DFT (PBEsol) run on tetragonal NiFeSi₄ in P4/mmm finished: cell volume = 76.44 Å³, number of formula units Z = 1
PET-OMAD-S (machine-learned potential) run on tetragonal Au₂Hf in I4/mmm finished: unit cell volume (6 atoms) = 107.5 Å³
MACE-MPA-0+D3(BJ) (machine-learned potential) run on trigonal ordered In₀.₁₂₅Al₀.₈₇₅N in P3m1 finished: unit cell volume = 175.9 Å³, number of atoms in the cell = 16, volume per atom = 10.99 Å³
r2SCAN+rVV10 run on monoclinic CrRbBr₃ in C2/c finished: cell volume = 1203 Å³, number of atoms in the cell = 40
DFT (PBEsol) run on orthorhombic MnTiO₄ in Cmmm finished: unit cell volume (Z = 2) = 117.1 Å³, volume per atom = 9.756 Å³
DFT (r2SCAN) run on triclinic Ta₃HfIn₃Ba₅O₁₈ in P-1 finished: unit cell volume (60 atoms) = 852.0 Å³
PET-OMat-S (machine-learned potential) run on tetragonal CuNi in I4₁/amd finished: cell volume = 89.47 Å³, number of atoms in the cell = 8, volume per atom = 11.18 Å³
HISS run on NbTi2C2 in R-3m finished: unit cell volume (hexagonal axes, 15 atoms) = 182.4 Å³
GFN1-xTB (tight binding) run on zinc-blende aluminum monophosphide finished: cell volume = 172.0 Å³, number of atoms in the cell = 8
DFT (r2SCAN) run on monoclinic In₇Pt₄Ba₃ in C2/m finished: cell volume (Z = 2) = 702.8 Å³
DFT (r2SCAN) run on rhombohedral Fe₃MoSc₂ in R-3m finished: volume of the unit cell (hexagonal axes) = 277.4 Å³, number of atoms in the cell = 18, volume per atom = 15.41 Å³
DFT (PBE) run on Lu in P63/mmc finished: volume of the conventional unit cell = 57.79 Å³, number of atoms in the cell = 2, volume per atom = 28.89 Å³
PET-OMat-S (machine-learned potential) run on orthorhombic ordered Zr₀.₅Ti₀.₅GeSi in F222 finished: volume of the unit cell (24 atoms) = 394.7 Å³
DFT (PBEsol) run on rhombohedral WMoRb₂Br₁₂ in R-3m finished: cell volume V (hexagonal axes) = 1525 Å³, number of formula units Z = 3, volume per atom = 31.77 Å³
r2SCAN+U run on rhombohedral Nb₃Ti₃Fe₂Ba₇KO₂₄ in R3m finished: cell volume (hexagonal axes) = 1580 Å³, number of formula units Z = 3
GFN1-xTB (tight binding) run on trigonal ordered Si₀.₂₅Ge₀.₇₅ in P3m1 finished: volume of the unit cell = 189.7 Å³, number of atoms in the cell = 8, volume per atom = 23.71 Å³